Computed values

Compound; Space group; Case; Functional; Maximum first-shell bond length around lanthanum [Å]; Mean lateral strain ε_lat [%]
La5Nb2O12; C2/m; +2.25% uniaxial strain along [100]; r²SCAN; 2.558; -0.721